DFT results

r²SCAN predicts that Ti2CdC (space group P63/mmc) has a nearest neighbours (Ti–C) of 2.11 Å and a nearest neighbours (Ti–Cd) of 3.06 Å.

r²SCAN predicts that LaIr₆Si₄ (space group P6̄m2) has a nearest neighbours (Ir–Si) of 2.42 Å and a nearest neighbours (La–Si) of 3.11 Å.

r²SCAN gives LaPd3Au9 (space group C2/m) a nearest neighbours (Pd–Au) of 2.70 Å, a nearest neighbours (Au–Au) of 2.73 Å and a nearest neighbours (La–Au) of 3.17 Å.

r²SCAN predicts that Yb₃Re₂O₁₀ (space group C2/m) has a nearest neighbours (Re–O) of 1.83 Å and a nearest neighbours (Yb–O) of 2.26 Å.

r²SCAN predicts that LaY₂Pd₄Ga₂ (space group C2/m) has a nearest neighbours (Pd–Ga) of 2.59 Å, a nearest neighbours (Y–Pd) of 2.84 Å and a nearest neighbours (La–Pd) of 3.05 Å.

r²SCAN predicts that CuSeO₄·H₂O (space group P1̄) has a nearest neighbours (H–O) of 0.98 Å, a nearest neighbours (Se–O) of 1.63 Å and a nearest neighbours (Cu–O) of 1.93 Å.

r²SCAN gives PtP₂O₆ (space group Pmna) a nearest neighbours (P–O) of 1.50 Å and a nearest neighbours (Pt–O) of 2.01 Å.

r2SCAN+rVV10 predicts that Cs2Yb2BiP (space group P4mm) has a nearest neighbours (Yb–P) of 2.87 Å, a nearest neighbours (Yb–Bi) of 3.17 Å, a nearest neighbours (Cs–Bi) of 3.79 Å and a nearest neighbours (Cs–P) of 3.91 Å.